First-principles data

At the r²SCAN level, AcPdPt2Ga2 (P-3m1) shows a mean atomic volume of 19.6 A^3/atom. At the r²SCAN+rVV10 level, ZnGaOx glass (Zn:Ga = 76:24) (remark: a learned potential made the glass; this method failed its lab check; its conductivities tend to be low) shows a vibrational thermal conductivity at 100 K in the Allen–Feldman model of 0.474 W m-1 K-1, a vibrational thermal conductivity at 150 K in the Allen–Feldman model of 0.599 W m-1 K-1, a vibrational thermal conductivity at 200 K in the Allen–Feldman model of 0.680 W m-1 K-1, a vibrational thermal conductivity at 250 K in the Allen–Feldman model of 0.735 W m-1 K-1, a vibrational thermal conductivity at 400 K in the Allen–Feldman model of 0.818 W m-1 K-1 and a vibrational thermal conductivity at 500 K in the Allen–Feldman model of 0.842 W m-1 K-1. According to r²SCAN, Sc2TiZnC (P4/mmm) has a slope of ln(magnetic moment) vs. ln(volume) of 3.69 and a bulk modulus (K) of 114 GPa. At the r²SCAN level, CoNiGa2 (P4/mmm) shows a mean net atomic charge of Co from Bader analysis of -0.26 e, a mean net atomic charge of Ni from Bader analysis of -0.38 e and a mean net atomic charge of Ga from Bader analysis of 0.32 e.